{"compound": "ZrNbC2", "space_group": "R-3m", "method": "r2SCAN", "300 K resistivity of 8-nm-wide square nanowires calculated with the r²SCAN functional [μΩ cm]": 35.0}